tellurium dioxide (TeO2) in P-421c, no. 114; DFT-HSE06; cell volume (Z = 8): 414.0 Å³
Ba3SrPo4 in Pm-3m, no. 221; DFT-r2SCAN; cell volume: 361.3 Å³; number of formula units Z: 1
ZrMnIrGe in F-43m; DFT-HSE06; cell volume: 236.7 Å³; number of formula units Z: 4; volume per atom: 14.79 Å³
GeBiGaSe4 in I-4m2, no. 119; PET-OMat-S (machine-learned potential); cell volume: 355.2 Å³; number of atoms in the cell: 14; volume per atom: 25.37 Å³
Ba4PBiO in I4mm; DFT-HSE06; cell volume (14 atoms): 489.8 Å³
Mg3WN4 in Pmn21, no. 31; DFT-r2SCAN; cell volume: 205.4 Å³; number of atoms in the cell: 16; volume per atom: 12.84 Å³
ZrSn2S4Se2 in C2/m, no. 12; rev-vdW-DF2; cell volume (Z = 2): 432.2 Å³; volume per atom: 24.01 Å³
YCd2PO6 in R-3, no. 148; DFT-PBEsol; cell volume (hexagonal axes): 333.6 Å³; number of formula units Z: 3; volume per atom: 11.12 Å³
MgPd2Zn2 in P4/mbm, no. 127; DFT-r2SCAN; cell volume (10 atoms): 152.4 Å³
zinc telluride (ZnTe); r²SCAN+rVV10; cell volume: 225.0 Å³; number of atoms in the cell: 8
Ta3Sb in Pm-3n, no. 223; DFT (LDA); cell volume: 140.3 Å³; number of atoms in the cell: 8
Mn2Fe2Ni3 in Imm2; MACE-MPA-0 (machine-learned potential); cell volume (Z = 2): 157.4 Å³
BeAl in P-6m2, no. 187; DFT (LDA); cell volume (2 atoms): 24.77 Å³
ZrMnB4 in Pbam; DFT-r2SCAN; cell volume: 214.6 Å³; number of formula units Z: 4
Sn4AsSbBr2 in P2/m, no. 10; PET-OMat-S (machine-learned potential); cell volume (Z = 1): 247.2 Å³; volume per atom: 30.90 Å³
CoNiSnSi in P4mm, no. 99; PET-OMat-S (machine-learned potential); cell volume (4 atoms): 56.31 Å³